Computed values

r2SCAN gives the Ba3 Ga10 Ge1 O20 (100) surface in C2/m, monoclinic (terminated by 2 O over Ba) a filled surface states above valence top of 0.15 eV, an empty surface states below conduction bottom of 0.33 eV and a tensile surface stress averaged over directions of 2.8 N/m.

r2SCAN predicts that the Au1 Rh1 S2 (11-20) surface in R-3m, rhombohedral (terminated by Au1 Rh1 S2 over Au1 Rh1 S2) has a filled surface states above valence top of 0.25 eV, an empty surface states below conduction bottom of 0.30 eV and a tensile surface stress averaged over directions of 0.5 N/m.

r2SCAN+rVV10 predicts that the (001) face of C2H6CdO6 (cadmium formate dihydrate) in P21/c, monoclinic (terminated by HO over half a plane of H, H and CO) has a filled surface states above valence top of 0.27 eV and a tensile surface stress averaged over directions of 0.2 N/m.

r2SCAN+rVV10 predicts that the cubic barium chloride (331) surface in Fm-3m, cubic (terminated by Cl over Ba) has a filled surface states above valence top of 0.16 eV and a tensile surface stress averaged over directions of 0.4 N/m.

r2SCAN gives the (01-12) face of MnCN2 (manganese carbodiimide) in R-3m, rhombohedral (terminated by N over MnC) a filled surface states above valence top of 0.21 eV and a tensile surface stress averaged over directions of 0.5 N/m.

r2SCAN predicts that the (31-1) surface of Ca2Zr3O8 in C2/m (ending in O over O and ZrO) has a filled surface states above valence top of 0.38 eV and a tensile surface stress averaged over directions of 0.9 N/m.

r2SCAN gives the Al1 Mg1 O5 P1 (110) surface in P21/c, monoclinic (terminated by O over O, O and P) a filled surface states above valence top of 2.23 eV, an empty surface states below conduction bottom of 0.49 eV and a tensile surface stress averaged over directions of 1.3 N/m.

r2SCAN+U predicts that the (1-11) face of rhodonite (manganese metasilicate) (terminated by O (out of MnO2) over Mn (out of MnSiO2), O (out of MnO), Mn (out of MnO), SiO2 (out of MnSiO2), O, MnO (out of MnO2) and MnSiO) has a filled surface states above valence top of 0.11 eV and a tensile surface stress averaged over directions of 0.3 N/m.

r2SCAN predicts that the α-gadolinium metaborate (010) surface (terminated by 2 B over 2 O) has a filled surface states above valence top of 0.11 eV and a tensile surface stress averaged over directions of 0.7 N/m.

r2SCAN predicts that the K3 Li1 O7 P2 (010) surface in C2221, orthorhombic (terminated by Li over half a plane of K and 2 O) has a filled surface states above valence top of 0.31 eV and a tensile surface stress averaged over directions of 0.1 N/m.

r2SCAN gives the gamma0-lithium zinc silicate (021) surface (terminated by 2 Li over 2 O) a filled surface states above valence top of 0.70 eV, an empty surface states below conduction bottom of 0.43 eV and a tensile surface stress averaged over directions of -0.1 N/m.

r2SCAN predicts that the orthorhombic praseodymium gallate (001) surface (terminated by 2 O over O) (remark: 4f levels left out) has a filled surface states above valence top of 0.26 eV, an empty surface states below conduction bottom of 1.12 eV and a tensile surface stress averaged over directions of 2.7 N/m.

r2SCAN+rVV10 predicts that the (010) surface of C14H28Cu2O20 in P-1 (ending in HO (out of H2O) over H (out of H2O) and H) has a filled surface states above valence top of 0.16 eV, an empty surface states below conduction bottom of 0.10 eV and a tensile surface stress averaged over directions of 0.6 N/m.

r2SCAN+rVV10 predicts that the B1 K3 P2 (110) surface in C2/c, monoclinic (terminated by KP over K) has a filled surface states above valence top of 0.14 eV and a tensile surface stress averaged over directions of 0.1 N/m.

r2SCAN predicts that the Al2 Ge1 Se1 (001) surface in I-42d, tetragonal (terminated by half a plane of Al over GeSe) has a filled surface states above valence top of 0.25 eV, an empty surface states below conduction bottom of 0.34 eV and a tensile surface stress averaged over directions of -0.2 N/m.

r2SCAN predicts that the (001) surface of LaC6N9 in Cmcm (ending in N over 2 C) has a filled surface states above valence top of 0.21 eV and a tensile surface stress averaged over directions of 0.3 N/m.

r2SCAN predicts that the (101) surface of LaAg2InF8 in P2/m (ending in F over F and 2 F) has a filled surface states above valence top of 0.43 eV and a tensile surface stress averaged over directions of 1.7 N/m.

r2SCAN+U gives the gamma-cobalt metavanadate (100) surface (terminated by 2 O over O, 2 V and 2 O) a filled surface states above valence top of 0.12 eV and a tensile surface stress averaged over directions of 0.5 N/m.

r2SCAN predicts that the columbite-type magnesium metavanadate (110) surface in Pbcn, orthorhombic (terminated by O over O and V) has a filled surface states above valence top of 0.67 eV and a tensile surface stress averaged over directions of -0.1 N/m.

r2SCAN gives the H6 Mg2 Na2 Ni1 (101) surface in Pnma, orthorhombic (terminated by Na over NaH2) a filled surface states above valence top of 0.11 eV, an empty surface states below conduction bottom of 0.20 eV and a tensile surface stress averaged over directions of 0.5 N/m.

r2SCAN+U predicts that the O6 Sr1 W2 (111) surface in C2/m, monoclinic (terminated by 2 O over W) has a filled surface states above valence top of 0.24 eV and a tensile surface stress averaged over directions of 1.2 N/m.

r2SCAN gives the (011) face of SbO2 (antimony tetroxide) in Pnna, orthorhombic (terminated by 0.5 O (out of 2 O) over half a plane of Sb, 1.5 O (out of 2 O) and Sb) a filled surface states above valence top of 0.40 eV and a tensile surface stress averaged over directions of -0.6 N/m.

r2SCAN+rVV10 predicts that the (011) surface of CuSeO4·5H2O in P-1 (ending in O (out of OH2) over 2 H (out of OH2) and H) has a filled surface states above valence top of 0.10 eV, an empty surface states below conduction bottom of 0.22 eV and a tensile surface stress averaged over directions of 0.5 N/m.

r2SCAN predicts that the B3 Ca1 H1 O6 (100) surface in Pna21, orthorhombic (terminated by O over H) has a filled surface states above valence top of 0.96 eV and a tensile surface stress averaged over directions of 0.4 N/m.

r2SCAN+U predicts that the (001) surface of Ga2CrMoO6 in C2/c (ending in 3 O over Ga) has a filled surface states above valence top of 0.63 eV, an empty surface states below conduction bottom of 0.42 eV and a tensile surface stress averaged over directions of 0.2 N/m.